Calculated properties

Compound  Symmetry  Case  Theory  Lattice thermal conductivity κ$_{pure}$ of isotopically pure material [W/(m·K)]  C$_V$/V [MJ/(m³ K)]  Heat-capacity-weighted phonon–phonon linewidth in per cent of frequency  Cubic anharmonicity of the forces at classical thermal amplitudes as a percentage of the harmonic term
Ag$_3$Ge$_5$P$_6$  I$\bar{4}$3m  at 300 K  DFT (r2SCAN)  0.80  1.88  5.5  17